ZrMoGe in No. 139 / DFT-r2SCAN / mass per unit volume 8.11 g cm⁻³ / decomposition energy (negative if stable) 36 meV per atom / cohesive energy Ec 5.68 eV per atom / electronic density of states at the Fermi level N(EF) 0.55 per eV per atom
FeF3 in Fd-3m / DFT-PBE / mass per unit volume 2.62 g cm⁻³ / decomposition energy (negative if stable) 29 meV per atom / cohesive energy Ec 4.26 eV per atom; vs experimental value: FeF3 (D0_12, R-3c): density 3.52 g/cm³; FeF3 (R-3c): cohesive energy 4.25 eV per atom (heats of formation)